Calculated properties

When CoCrF$_6$ [P2$_1$/c] (start: HSE06) is calculated with DFT (HSE06), the HSE06 band gap before the G0W0 quasiparticle correction is 2.67 eV.